Crystal, Space group, Case, Method, r2SCAN Boltzmann-equation mean phonon linewidth relative to frequency at 300 K [%]
Ag2CuSbSe4, I-42m, -, Boltzmann equation in r²SCAN+rVV10, 9.20
Ag3Mg2AuGe2Te8, P-4, temperature: 300, Boltzmann equation in r²SCAN+rVV10, 8.69